LDA (VWN) predicts that theta-TaN (P-6m2, no. 187) (uniaxial strain ∥ [1-100]: +0.75%) has an electronic density of states near the Fermi level (within about 0.2 eV) of 0.038 states/eV per atom.
DFT-PBE predicts that KBeF3 (P2_12_12_1, no. 19) has a calculated energy gap of 7.0 eV.
SevenNet-l3i5 (machine-learned potential) gives a (100)-oriented BaZnOS surface (Cmcm, no. 63) (5.9 Å thick film) a γ_surf of 0.6 J m-2.
DFT-PBEsol predicts that beta-tin Si has a longitudinal acoustic velocity (polycrystalline average) of 7.692 km s⁻¹, a shear sound speed (polycrystalline) of 4.048 km s⁻¹ and a ΘD (elastic) of 546.0 K. Measurements on Si (Fd-3m) find a transverse speed of sound of 5.35 km/s (298 K, isotropic average from elastic moduli). Measurements on Si (cubic, Fd-3m) find a longitudinal speed of sound of 9 km/s. Measurements on Si (diamond, Fd-3m) find a Debye temperature of 650 K.
PET-OMAD-S (machine-learned potential) gives In2AlN2As (I-4m2, no. 119) an average volume per atom of 17 Å3/atom.
DFT-r2SCAN gives NaMn(CN)3 (R-3, no. 148) a theoretical density of 2.24 g cm⁻³, a formation energy with respect to competing phases of 210 meV per atom and a cohesive energy of the solid of 5.31 eV/atom.
r2SCAN+rVV10 predicts that HfZrSiBr2 (P3m1) has a theoretical density of 6.41 g cm⁻³, a cohesive energy of the solid of 5.26 eV/atom and a total DOS at the Fermi energy of 0.35 per eV per atom.
r2SCAN, without spin-orbit coupling, averaged at 300 K gives CsBaSb (P6_3/mmc, no. 194) an avg. mh* of 0.22 mₑ.
DFT-HSE06 predicts that CaRe2O8 (P4/nnc, no. 126) has a calculated minimum direct energy gap of 5.77 eV and a theoretical density of 4.34 g cm⁻³. Measurements on CaRe2O8 (phase not stated) find a density of 4.94 g/cm³.
DFT-r2SCAN predicts that Ag3F8 (P21/c) has a formation enthalpy of -1.2 eV/atom.
HSE (33% exact exchange) defect energies in mass action predicts that zinc-doped GaSb with a dopant concentration of 10^20.18 cm⁻³, grown at 700 °C and anion share 0.6 (remark: in holes, at the solubility limit) has a doping limit in cm⁻³ (log10) of 20.54.
DFT-r2SCAN gives RbTlTeO3 (Pmn2_1, no. 31) an average volume per atom of 23 Å3/atom.